[r²SCAN+rVV10] zinc telluride (ZnTe) in P6₃mc: lattice vibrational entropy at 50 K = 13.8 J/(mol K), lattice vibrational entropy at 100 K = 33.8 J/(mol K), lattice vibrational entropy at 200 K = 63.0 J/(mol K), lattice vibrational entropy at 298 K = 81.8 J/(mol K), lattice vibrational entropy at 600 K = 116.0 J/(mol K), lattice vibrational entropy at 1000 K = 141.4 J/(mol K) [experiment: ZnTe (F-43m): standard entropy = 78.2 J/(mol K) (298 K)]